Calculated properties

MS1 predicts that FePb4 (space group P4/mcc, #124) (on the lattice of FeSn4) has an average DOS within approximately ±0.4 eV of the Fermi level of 0.407 states/eV per atom, a near-EF spin polarization of -6.33 % and a largest on-site spin moment of 2.453 Bohr magnetons.

DFT (r2SCAN) predicts that GdCu3(OH)6Cl3 (space group P-3m1, #164) has a cell volume per atom of 11.8 Å³/atom.

r²SCAN with HSE06 band edges predicts that Li substituting for Zn in ZnTaO3F (space group P-1, #2) (in the growth that favours it most) (remark: further charges may be stable) has an energy of formation for net charge 0 with the electron chemical potential at the VBM of 2.28 eV and an energy of formation for net charge -1 with the electron chemical potential at the VBM of 3.51 eV.

DFT (r2SCAN) gives Ag3In (space group P63/mmc) an electric field gradient Vzz at Ag of 1.00 ×10²¹ V/m², an EFG asymmetry (Ag) of 0.75, an electric field gradient Vzz at In of -0.48 ×10²¹ V/m², an EFG asymmetry (In) of 0.00, an absolute value of eQV_zz/h at the indium nucleus of 8.91 MHz and a maximum indium nuclear quadrupole resonance (NQR) frequency of 1.48 MHz.

DFT (r2SCAN) predicts that ZrMoGe (space group Pnma, #62) has an unscreened plasma frequency of 3.0 eV, a root mean square electron velocity on the Fermi surface of 0.39 ×10⁶ m/s, a total DOS at the Fermi level (both spins) of 0.39 per eV per atom, an electron-phonon coupling strength of 0.33, a transport EPC parameter of 0.32 and an energy below which phonons contribute 50% of the transport coupling constant λtr of 21 meV.

HSE06 with spin–orbit coupling gives hole-type charge carriers in YCu3S3 (space group P-31m, #162) an absolute Seebeck coefficient S(T = 900 K) at doping level N = 1e+18 cm⁻³ of 693 μV/K, an absolute Seebeck coefficient S(T = 900 K) at doping level N = 1e+19 cm⁻³ of 495 μV/K, an absolute Seebeck coefficient S(T = 900 K) at doping level N = 1e+20 cm⁻³ of 304 μV/K and an absolute Seebeck coefficient S(T = 900 K) at doping level N = 1e+21 cm⁻³ of 140 μV/K.

r²SCAN+rVV10 gives Sc2TeS2 (space group Immm, #71) (temperature: 300) a highest principal lattice thermal conductivity (LTC) at 300 K from an r2SCAN phonon BTE calculation of 7.95 W/mK, an isotopically pure average lattice thermal conductivity at 300 K (r2SCAN, BTE) of 6.66 W/mK, a four-phonon contribution to the total scattering rate of heat-carrying phonons at 300 K (BTE, r2SCAN) of 17.7 %, a r2SCAN BTE mean free path Λ50 at 50% thermal conductivity accumulation at 300 K of 24.2 nm, a phononic thermal conductivity κph parallel to the crystallographic a axis at 300 K from the BTE at the r2SCAN level of 7.21 W/mK and a r2SCAN lattice thermal conductivity κL in the b direction at 300 K from the phonon Boltzmann equation of 7.95 W/mK.

DFT (r2SCAN) predicts that Na3ReF8 (space group I4/mmm) has a density of states effective mass for electrons of 26 m₀, a conduction-band effective DOS at 300 K of 3.3e+21 cm^-3, a separation between the lowest conduction band and the next one of the same spin of 0.00 eV, a hole density-of-states effective mass of 28 m₀, a Nv at 300 K of 3.8e+21 cm^-3 and an E(VB) − E(VB−1) in the spin channel of the valence-band maximum of 0.00 eV.

r²SCAN+rVV10 predicts that AlGeSe3 (space group P-31m, #162) has a heat capacity per unit mass at constant volume and 298 K of 0.344 J/g·K.

hybrid DFT (HSE06) gives Au3(AsF6)2F6 (space group P2_1/c, #14) a calculated monolayer bandgap Eg of 2.77 eV.

DFT (r2SCAN) predicts that YCuIn3 (space group I4mm, #107) (remark: metallic, and in good metals electrons carry most of the heat) has an electronic thermal conductivity LσT at 300 K (Wiedemann–Franz) of 39 W/mK, a B/G ratio of 2.02, a longitudinal sound velocity vL of 4.09 km/s, a S-wave velocity VS of 2.24 km/s, a Debye-averaged speed of sound of 2.49 km/s, a Debye temperature (ΘD) of 263 K and a minimum phonon thermal conductivity of 0.60 W/mK.

r²SCAN+U gives Fe13O15 (space group P-1, #2) an energy above hull (E_hull) of 51 meV/atom and a mass per unit volume of 5.43 g/cm3.

DFT (r2SCAN) predicts that the Mössbauer signal from 99Ru nuclei in YRuCuSi2 (space group I-4m2, #119) has an isomer shift (IS) at the Ru site relative to Ru metal of -0.30 mm/s, a Ru quadrupole coupling constant of -0.44 mm/s, an electric field gradient Vzz at Ru of -5.72 ×10²¹ V/m² and an EFG asymmetry (Ru) of 0.00.

PBEsol+DMFT at 600 K, paramagnetic predicts that potassium tetrafluoroferrate(III) (space group Cmcm, #63) has a largest instantaneous local magnetic moment along one axis from DMFT of 4.82 Bohr magnetons, a maximum persistent local moment μ_loc (one Cartesian component, paramagnetic DMFT) of 4.80 Bohr magnetons and an Eg (DMFT, paramagnetic) of 5.3 eV.

r²SCAN+rVV10 and r²SCAN predicts that InAsSe (space group Pnma, #62) has an average LO phonon energy of 22 meV.

DFT (r2SCAN) gives Ba3PtO5 (space group P4/mbm, #127) a mean Bader charge on barium atoms of 1.56 e, a mean Bader charge on platinum atoms of 1.15 e and a mean Bader charge on oxygen atoms of -1.17 e.